* orthorhombic GeSSe (I2$_{1}$2$_{1}$2$_{1}$): r2SCAN+rVV10 unit cell volume 302.3 Å³, number of formula units Z 4
* cubic GaMn$_{3}$ (Fm$\bar{3}$m): DFT (PBEsol) (remark: not the ground state) unit cell volume (16 atoms) 180.2 Å³
* tetragonal C$_{2}$NZr$_{6}$ (P4$_{2}$/mnm): r2SCAN+rVV10 conventional cell volume 301.1 Å³, number of formula units Z 2
* tetragonal CPb$_{3}$Si$_{2}$ (I$\bar{4}$m2): r2SCAN+rVV10 unit cell volume 308.2 Å³, number of atoms in the cell 12
* tetragonal Br$_{5}$GaRb$_{4}$ (I4): r2SCAN0 conventional cell volume 790.6 Å³, number of formula units Z 2, volume per atom 39.53 Å³
* trigonal N$_{2}$Pb$_{2}$TiZr$_{3}$ (P3m1): DFT (r2SCAN) unit cell volume (8 atoms) 138.2 Å³
* rhombohedral HfNbSe$_{6}$Zr (R3): r2SCAN+D3(BJ) conventional cell volume (hexagonal axes) 647.0 Å³, number of atoms in the cell 27, volume per atom 23.96 Å³
* tetragonal Cr$_{3}$In$_{2}$Mn (P4mm): DFT (PBEsol) (remark: doubtful) cell volume V 87.70 Å³, number of atoms in the cell 6
* cubic CaO$_{4}$Sr$_{3}$ (Pm$\bar{3}$m): TM unit cell volume 132.1 Å³, number of formula units Z 1
* LuScInF7 (Amm2): DFT (PBEsol) unit cell volume (Z = 2) 303.8 Å³
* trigonal In$_{4}$S$_{2}$SeTe (P3m1): r2SCAN+D3(BJ)-ATM cell volume V (8 atoms) 236.6 Å³
* rhombohedral S$_{2}$ScTl (R$\bar{3}$m): MACE-MPA-0 (machine-learned potential) conventional cell volume (hexagonal axes, 12 atoms) 284.0 Å³
* triclinic LaS$_{4}$V (P1): r2SCAN+rVV10 unit-cell volume (Z = 4) 497.3 Å³, volume per atom 20.72 Å³
* rhombohedral AlHfNaO$_{6}$Pb (R3): MS-PBEl unit cell volume (hexagonal axes) 364.3 Å³, number of formula units Z 3
* monoclinic BIn$_{3}$N$_{6}$Sc$_{2}$ (Cm): PET-OMat-S (machine-learned potential) cell volume V (24 atoms) 328.2 Å³
* potarite (HgPd): DFT-LDA unit cell volume (2 atoms) 32.88 Å³
* BaMnWO6 (P312): DFT (PBEsol) volume of the unit cell (Z = 1) 128.0 Å³, volume per atom 14.22 Å³
* orthorhombic C$_{3}$Ta$_{2}$Zr (Immm): DFT (r2SCAN) volume of the conventional unit cell (Z = 2) 140.0 Å³
* Ca2SrHf2O7 (I4/mmm): DFT (r2SCAN) unit cell volume (24 atoms) 337.6 Å³
* L12 MnNi$_{3}$ (Pm$\bar{3}$m): AM05 unit cell volume 42.48 Å³, number of formula units Z 1, volume per atom 10.62 Å³
* cubic NiPd$_{3}$Si$_{8}$ (Pm$\bar{3}$m): DFT (r2SCAN) unit cell volume 183.1 Å³, number of formula units Z 1
* LiTaNi2Sb2 (I-42d): DFT (r2SCAN) unit cell volume (Z = 4) 414.5 Å³
* rhombohedral diyttrium triselenide (R$\bar{3}$c): DFT (r2SCAN) cell volume (hexagonal axes) 866.1 Å³, number of atoms in the cell 30
* tetragonal C$_{2}$CuRb (P4$_{2}$/mmc): hybrid DFT (HSE06) unit cell volume 207.9 Å³, number of atoms in the cell 8, volume per atom 25.98 Å³